Q: What does r2SCAN+U shifted to the HSE06 gap give for LiMn3Ti2O10 (space group P1)?
A: The refractive index at 589 nm (at 16° from b) is 2.27, the refractive index at 589 nm (at 4° from c) is 2.32 and the refractive index at 589 nm (nearly perpendicular to the bc plane) is 2.51.

Q: What does r2SCAN+rVV10 give for C12H13FO4 (space group P2_1)?
A: The energy above hull is 211 meV/atom, the cohesive energy is 4.88 eV/atom and the density is 1.48 g/cm³.

Task: estimate the DFT (PBEsol) result for NaAgSe (space group P6_3/mmc).
Answer: lowest optical phonon at the zone centre (negative if imaginary) -25.39 cm⁻¹

Q: What does r2SCAN meta-GGA give for tetragonal yttrium disilicide (+0.5% equibiaxial strain in (001))?
A: The strain normal to the (001) plane is -0.707 %.

Task: estimate the r2SCAN+U result for CuMnO2 (space group C2/m).
Answer: rms displacement at 298 K (Cu, a) 0.142 Å, rms displacement at 298 K (Cu, b) 0.117 Å, rms displacement at 298 K (Cu, c) 0.072 Å, rms displacement at 298 K (Mn, a) 0.077 Å, rms displacement at 298 K (Mn, b) 0.062 Å and rms displacement at 298 K (Mn, c) 0.072 Å

Task: estimate the HSE06 hybrid DFT result for ordered In0.5Ga0.5S (space group I4/mcm).
Answer: calculated band gap 0.00 eV

Task: estimate the r2SCAN meta-GGA result for Ag2Al (space group P-62m).
Answer: volume 16.4 Å³/atom

Q: What does r2SCAN+rVV10 give for KAs4O6At (space group P6/mmm)?
A: The distance to the next valence band is 1.38 eV.

Q: What does DFT-LDA give for MgCdZn4Se6 (space group P3m1)?
A: The calculated band gap is 0.78 eV.

Q: What does r2SCAN and r2SCAN+rVV10 give for rhombohedral molybdenum disulphide?
A: The highest polar longitudinal frequency is 471 cm-1.

Task: estimate the HSE12s result for 2H-AuAlO2 (space group P63/mmc).
Answer: calculated smallest direct gap 2.748 eV

Q: What does r2SCAN meta-GGA give for MgAu2Zn4 (space group R-3m)?
A: The states at Fermi level with spin-orbit coupling is 0.26 per eV per atom.